Calculated properties

When Fe7Co11 in Cmmm is calculated with r2SCAN meta-GGA, the cell volume is 406.4 Å³ and the number of formula units Z is 2.
When the potassium mercury arsenide K4HgAs2 in R-3m, no. 166 is calculated with r2SCAN meta-GGA, the cell volume (hexagonal axes) is 800.5 Å³ and the number of formula units Z is 3.
When Cs2O in Fd-3m is calculated with DFT (PBE), the cell volume (48 atoms) is 1763 Å³.
We ran HSEsol on the rubidium silver bromide RbAgBr3 in I4/mmm, no. 139 and found that its cell volume is 1212 Å³ and its number of atoms in the cell is 40.